DFT results

Within r2SCAN meta-GGA, Cu9Au5 (space group C2/m) is found to have a cell volume (Z = 2) of 383.9 Å³ and a volume per atom of 13.71 Å³. tetragonal Cu1 Mg1 Zr4 (space group P4/mmm, tetragonal) was studied in DFT (PBEsol), where its cell volume equals 123.2 Å³, its number of atoms in the cell equals 6 and its volume per atom equals 20.53 Å³. cubic C6 Co1 Cs2 K1 N6 (space group Fm-3m, cubic) was studied in DFT (PBEsol), where its unit cell volume equals 1499 Å³, its number of formula units Z equals 4 and its volume per atom equals 23.41 Å³. Within r2SCAN meta-GGA, tetragonal Cd8 Nb1 P32 Si16 Zn7 (space group I-4, tetragonal) is found to have a volume of the conventional unit cell of 2583 Å³, a number of formula units Z of 2 and a volume per atom of 20.18 Å³. Within Stillinger-Weber (force field), Hg4TeS3 (space group P-43m) is found to have a cell volume of 216.4 Å³, a number of atoms in the cell of 8 and a volume per atom of 27.05 Å³. orthorhombic B2 C3 Th2 (space group Pnnm, orthorhombic) was studied in r2SCAN meta-GGA, where its unit cell volume equals 192.1 Å³ and its number of atoms in the cell equals 14. Within r2SCAN+U, Li4FeW2SbO12 (space group P1) is found to have a volume of the conventional unit cell (Z = 1) of 201.6 Å³. rock-salt CdTe (space group Fm-3m) was studied in TM, where its unit-cell volume equals 217.2 Å³, its number of atoms in the cell equals 8 and its volume per atom equals 27.16 Å³. monoclinic Lu2Se3 (lutetium(III) selenide) (space group P21/m, monoclinic) was studied in SevenNet-l3i5+D3(BJ) (machine-learned potential), where its cell volume (Z = 2) equals 242.5 Å³. orthorhombic Ba6 F26 Ni7 (space group Immm, orthorhombic) was studied in r2SCAN+U, where its cell volume V equals 1078 Å³ and its number of atoms in the cell equals 78. Within HSE06 hybrid DFT, tetragonal F4 Lu1 Rb1 (space group P4/mmm, tetragonal) is found to have a unit-cell volume of 95.58 Å³ and a number of atoms in the cell of 6. orthorhombic Ba2 Bi1 Nb1 O6 (space group Amm2, orthorhombic) was studied in r2SCAN meta-GGA, where its volume of the conventional unit cell equals 338.3 Å³ and its number of atoms in the cell equals 20.